DFT results

1. BaCoBeAs2 [I-4m2]: DFT-PBE theoretical density 5.99 g cm⁻³, E$_{hull}$ (compound itself excluded from the hull) 96 meV atom⁻¹, cohesive energy 3.85 eV atom⁻¹, density of states at the Fermi level 0.58 per eV per atom
2. Pt2Si [I4/mmm], at 7.5 GPa: DFT (LDA) DOS within ~0.2 eV of E$_{F}$ 0.245 states/eV per atom, average band velocity magnitude at E$_{F}$ 10.45 10⁵ m/s
3. Pt$_{3}$Sn/Ru(0001) at 150 °C: RPBE lowest exchange energy E$_{ex}$ with the second layer 1.20 eV
4. TaBeB [P63/mmc]: DFT (r2SCAN) ΔE$_{f}$ -0.71 eV atom⁻¹
5. hexagonal LuHg$_{2}$ [P6/mmm, hexagonal]: DFT (r2SCAN) theoretical density 14.00 g cm⁻³, E$_{hull}$ (compound itself excluded from the hull) 15 meV atom⁻¹, cohesive energy 2.12 eV atom⁻¹, density of states at the Fermi level 0.50 per eV per atom
6. cubic Tl$_{2}$PbF$_{6}$ [Fm-3m, cubic]: r2SCAN+rVV10 calculated bandgap energy 3.51 eV
7. Na3GdO3 [Pmmm]: DFT (r2SCAN) highest magnetic moment on any atom 6.86 μB, magnetisation μ$_{0M}$ 0.00 T, energy advantage of parallel spin alignment over the best alternative arrangement -2 meV per magnetic atom
8. half-Heusler LiZnAs: DFT-PBE theoretical density 4.61 g cm⁻³, E$_{hull}$ (compound itself excluded from the hull) -111 meV atom⁻¹, cohesive energy 2.42 eV atom⁻¹; vs measured: density 4.58 g/cm³ (zincblende)